Calculated properties

## Co$_{5}$PdFe$_{3}$Mn (Pmm2, #25)
GGA-PBEsol results
remark: doubtful
density of states within about 0.2 eV of the Fermi level: 1.220 states/eV per atom
spin polarisation near the Fermi level: -31.53 %
shear modulus (Hill average): 89.48 GPa
Young's modulus (Hill average): 234.6 GPa
largest spin moment on one atom: 2.559 μB
Poisson's ratio (Hill average): 0.311

## TaNpO$_{5}$ (C2/c, #15)
r²SCAN results
formation energy: -3.21 eV per atom

## GaFe$_{5}$P (P4/mmm, #123), Ni substitutional on Fe (NiFe) (12-fold site), 1 in 20
MN15-L results
density of states within about 0.4 eV of the Fermi level: 0.596 states/eV per atom
spin polarisation near the Fermi level: -41.28 %
net spin moment of the cell: 51.63 μB
largest spin moment on one atom: 2.851 μB

## Y6Ge2SbS3 (C2/m)
r²SCAN results
electrons per atom (filled shells, Y 4d): 2.0
electrons per atom (filled shells, Ge 4s): 1.3
band centre from the Fermi level (filled shells, Ge 4s): -8.17 eV
electrons per atom (filled shells, Ge 4p): 3.3
band centre from the Fermi level (filled shells, Ge 4p): -1.72 eV
electrons per atom (filled shells, Sb 5s): 1.5